Simulation summary

Ti$_5$Nb$_2$Co$_2$Pd [No. 127]
functional: r²SCAN
total magnetic moment per atom: 0.00 μ_B/atom

BaCuGa3 [I4mm]
functional: PET-OMat-S (machine-learned potential)
remark: without LO-TO splitting
highest-frequency Γ mode without LO–TO splitting: 163 cm⁻¹

Ag$_2$AlFeCl$_6$I$_2$ [No. 1], superlattice period 1 + 1
functional: HSE
remark: doubtful: it relaxed to a cell whose proportions differ from the given one's by over 8%
atomic volume: 35.5 Å³/atom

Ca4Mg3Ag [P4/mmm], (104) surface, ending in Ca4Mg3Ag over Ca4Mg3Ag
functional: r²SCAN
outward displacement of the outermost Ca atoms relative to the slab centre: 0.00 Å
outward displacement of the outermost Mg atoms relative to the slab centre: -0.08 Å
outward displacement of the outermost Ag atoms relative to the slab centre: -0.33 Å